Calculations on CoGa7Sb8 (F-43m) with r2SCAN+rVV10 yield a unit-cell volume of 1787 Å³, a number of formula units Z of 4 and a volume per atom of 27.92 Å³.
Calculations on Al$_{4}$PtRh$_{3}$ (#47) with MACE-MPA-0 (machine-learned potential) yield a unit-cell volume (8 atoms) of 110.2 Å³ and a volume per atom of 13.78 Å³.